r2SCAN predicts that cubic intermetallic MgFe$_7$Co$_{24}$ (space group Pm$\bar{3}$m) has a conventional cell volume of 358.4 Å³ and a number of formula units Z of 1.
revPBE predicts that B2 TiNi has a volume of the conventional unit cell of 27.82 Å³ and a number of atoms in the cell of 2.
r2SCAN+D3(BJ)-ATM gives CsAuTeSe2 (space group C2/c) a unit cell volume of 679.3 Å³ and a number of formula units Z of 4.
r2SCAN predicts that rhombohedral BaB$_2$GeO$_6$ (space group R$\bar{3}$) has a volume of the unit cell (hexagonal axes, Z = 3) of 352.0 Å³.
HSE06+D3 gives rhombohedral bismuth nitride (BiN$_9$) (space group R$\bar{3}$) a volume of the conventional unit cell (hexagonal axes, 60 atoms) of 877.9 Å³.
r2SCAN gives orthorhombic Sc$_2$NbSbO$_8$ (space group Cmmm) a unit cell volume (Z = 2) of 286.0 Å³.
LDA gives rhombohedral In$_5$NSb$_4$ (space group R3m) a volume of the unit cell (hexagonal axes) of 892.0 Å³, a number of formula units Z of 3 and a volume per atom of 29.73 Å³.
r2SCAN gives orthorhombic iron lead germanide (FePbGe) (space group Ima2) a unit-cell volume of 226.9 Å³ and a number of atoms in the cell of 12.